First-principles data

Formula & Symmetry & Theory & Result \\
\hline
La2Ni4PdSi3 & P-4m2 & r²SCAN & electrons per atom (filled shells, La 5d) 2.3; band centre from the Fermi level (filled shells, La 5d) -2.88 eV; electrons per atom (filled shells, La 4f) 0.2; band centre from the Fermi level (filled shells, La 4f) -1.97 eV; electrons per atom (filled shells, Ni 3d) 8.9; band centre from the Fermi level (filled shells, Ni 3d) -2.02 eV \\
triclinic C10H5FN2 & P-1, #2 & r2SCAN+rVV10 & electrons per atom (filled shells, F 2p) 5.3; band centre from the valence band top (filled shells, F 2p) -5.71 eV \\
orthorhombic LaScO2Te & Cmcm, #63 & r²SCAN & electrons per atom (filled shells, O 2p) 4.8; band centre from the valence band top (filled shells, O 2p) -4.12 eV; electrons per atom (filled shells, Te 5s) 1.7; band centre from the valence band top (filled shells, Te 5s) -10.25 eV; electrons per atom (filled shells, Te 5p) 4.7; band centre from the valence band top (filled shells, Te 5p) -1.73 eV \\
hexagonal V4NiGeC2 & P-6m2, #187 & r²SCAN & electrons per atom (filled shells, V 3d) 3.9; band centre from the Fermi level (filled shells, V 3d) -2.78 eV; electrons per atom (filled shells, Ni 3d) 8.8; band centre from the Fermi level (filled shells, Ni 3d) -2.01 eV; electrons per atom (filled shells, Ge 4s) 1.4; band centre from the Fermi level (filled shells, Ge 4s) -9.37 eV \\